First-principles data

Compound; Space group; Case; Functional; Remark; Result
Zn0.514Cd0.486Se; F-43m; chemically disordered alloy; hybrid DFT (HSE06); -; calculated band-gap energy 1.9 eV
tetragonal silver gallium telluride; I-42d; Ga_Te center, under the most favorable growth conditions for the defect; r²SCAN+rVV10 with HSE06 band edges; further charges may be stable; "E_f(q = 0, E_F = E_VBM) 2.19 eV; E_f(q = -1, E_F = E_VBM) 2.68 eV; E_f(q = -2, E_F = E_VBM) 4.23 eV"
BaPtZnGe2; I-4m2; -; DFT (r2SCAN); -; "main component V_zz of the EFG tensor at Ba -2.14 ×10²¹ V/m²; electric field gradient asymmetry η at the barium nucleus 0.00; Ba quadrupolar coupling constant C_Q (absolute value) 12.2 MHz; frequency of the uppermost Ba NQR line 6.10 MHz; main component V_zz of the EFG tensor at Zn -0.61 ×10²¹ V/m²; electric field gradient asymmetry η at the zinc nucleus 0.00"
D023 zirconium trialuminide; I4/mmm; -; DFT (r2SCAN); -; energy below which phonons contribute half of the electrical resistivity at 77 K 21 meV
hexagonal Ti4AlCN2; P6_3/mmc; -; DFT (r2SCAN); -; "L* value 79; redness (a*) -5; CIELAB yellow-blue coordinate b* 7; chroma (C*_ab) 9"
monoclinic C6H5N3OS; P2_1; -; r²SCAN+rVV10; -; "formation energy relative to the convex hull 270 meV/atom; cohesive energy of the solid 4.95 eV per atom; theoretical density 1.73 g/cm3"
orthorhombic hafnium niobium boride HfNbB4; Immm; -; DFT (r2SCAN); -; "hafnium 5d occupation number per atom 3.0; normalized first moment of the occupied Hf 5d projected density of states about E_F -4.86 eV; niobium 4d occupation number per atom 4.1; normalized first moment of the occupied Nb 4d projected density of states about E_F -4.26 eV; boron 2p occupation number per atom 2.5; normalized first moment of the occupied B 2p projected density of states about E_F -5.88 eV"
orthorhombic scandium molybdenum boride ScMoB4; Immm; -; DFT (r2SCAN); -; "shear modulus 227 GPa; elastic modulus 526 GPa"
ZrPtGe (001) on BAs (111)B; -; -; r²SCAN+rVV10; -; "d_min (film–substrate) 2.15 Å; dipole potential step across the interface -0.72 eV"
monoclinic Bi4GeS7; Cm; -; r²SCAN+rVV10; -; "m_e*[010] 0.16 m_0; electron m* at 2° relative to the a axis 0.23 m_0; effective electron mass at 2° to the ab-plane normal 1.8 m_0"
tetragonal Hf-Zr-Zn compound HfZr4Zn; P4/mmm; -; PET-MAD-S 1.6 (machine-learned potential); -; volume per atom 22 Å³/atom
orthorhombic Mn-Co compound Mn3Co; Immm; -; PBEsol+DMFT; -; "largest long-lived d-shell local moment in the paramagnetic state 3.639 Bohr magnetons; largest instantaneous d-shell magnetic moment 3.777 Bohr magnetons"